Calculated properties

[r2SCAN + spin-orbit coupling] alpha-B₆O, p-type carriers: maximum S²σ/τ at room temperature = 13 ×10¹⁰ W/(m K² s), maximum S²σ/τ at 600 K = 56 ×10¹⁰ W/(m K² s), maximum S²σ/τ at 900 K = 110 ×10¹⁰ W/(m K² s)